DFT results

r2SCAN+rVV10 run on tetragonal barium tantalum oxynitride (P4/mmm, #123) finished: net moment per formula unit = 0.00 μB
r2SCAN+U run on triclinic MnAl2(PO4)2F2·5H2O (P-1, #2) finished: net moment per formula unit = 5.00 μB
r2SCAN+D4 run on hexagonal boron nitride (P6_3mc, #186) finished: net moment per formula unit = 0.00 μB
DFT-r2SCAN run on rhombohedral Ga3Ni4Si (R3, #146) finished: net moment per formula unit = 0.00 μB